DFT (r2SCAN) run on Zr(PO4)F (C2/c), at 600 K finished: median vg of heat-carrying phonons along the κ_max direction = 3.1 km s⁻¹, median relaxation time τ of the heat carriers in the direction of maximum thermal conductivity = 2.3 ps
DFT (r2SCAN) run on ZrWGe (Pnma) finished: density of states at the Fermi level = 0.38 per eV per atom
rVV10 run on triclinic C14H10Al2Cl4O4 (P-1, No. 2) finished: lowest q = 0 optical phonon frequency ν_opt (minus sign if imaginary) = 41.87 cm-1
r2SCAN+rVV10 with HSE06 band edges run on vacancy-ordered double perovskite cesium tellurium iodide, Tb_Te (remark: further charges may be stable) finished: no-phonon line energy for electron trapping by the defect in charge state 0 = 1.03 eV, relaxation energy for electron capture in charge state 0 = 0.79 eV, avg. phonon energy (e⁻ capture at q = 0) = 11 meV, lower limit of the Huang-Rhys parameter for electron capture at q = 0 = 73.6, classical electron capture barrier ΔEb (initial charge 0) = 0.02 eV
r2SCAN + SOC run on trigonal Te (P3121), electrons (remark: The undoped crystal's own electrons and holes change the coefficient by 10 μV/K or more up to 10¹⁹ per cm³ at 600 K and up to 10²⁰ at 900 K, and the second set's often at heavier doping and lower temperature too. Those values, of which some even have their sign reversed, hang on the gap, and on giving electrons and holes the same relaxation time. r2SCAN usually makes a gap too narrow. HSE06 gives these bands a gap of 0.37 eV) finished: maximum PF/τ at 300 K = 47 ×10¹⁰ W/(m K² s), maximum PF/τ at 600 K = 120 ×10¹⁰ W/(m K² s), maximum PF/τ at 900 K = 180 ×10¹⁰ W/(m K² s)
r2SCAN+rVV10 run on C13H17NO (P21) finished: principal component of the electric field gradient at the oxygen site = -14.5 ×10²¹ V/m², O-site field-gradient asymmetry parameter = 0.40, magnitude of CQ(O) = 8.99 MHz, maximum oxygen nuclear quadrupole resonance (NQR) frequency = 2.62 MHz, principal component of the electric field gradient at the nitrogen site = -7.08 ×10²¹ V/m², N-site field-gradient asymmetry parameter = 0.23
EAM (force field) run on tetragonal W5AlTa4 (P4/mmm, No. 123), +1.2% biaxial strain in the (100) plane finished: average volume per atom = 17.0 A^3/atom
HSE06 + SOC run on monoclinic SnCdAg2Te3S (Cm, No. 8) finished: undoped conductivity-to-relaxation-time ratio in the third most conductive principal direction at 300 K = 1.1e-05 ×10¹⁸ per Ω m s, undoped conductivity-to-relaxation-time ratio in the third most conductive principal direction at 600 K = 0.0085 ×10¹⁸ per Ω m s, undoped conductivity-to-relaxation-time ratio in the third most conductive principal direction at 900 K = 0.11 ×10¹⁸ per Ω m s
r2SCAN+D3(BJ) run on orthorhombic AuC2N3 (Cmcm, No. 63) finished: average volume per atom = 13.7 A^3/atom
DFT (r2SCAN) run on monoclinic gold(III) phosphate (C2/c, No. 15) finished: Fröhlich coupling constant α for electrons = 2.60, effective LO phonon energy ħω_LO = 87 meV
DFT (r2SCAN) run on tetragonal TaAm2AlO6 (I4/m, No. 87) finished: magnitude of the Am spin magnetic moment with spin-orbit coupling = 6.04 Bohr magnetons
DFT-PBEsol run on CuAl3N2S2 (P-4m2) (remark: doubtful) finished: harmonic average of the effective mass of holes over crystal directions = 1.288 m₀